Crystal; Space group; Functional; Harmonic heat capacity at 298 K by a learned potential [J/(mol K)]
K3CuSi4; Ama2; a learned potential, harmonic, at constant volume, on a structure that the potential relaxed and DFT didn't; 184.0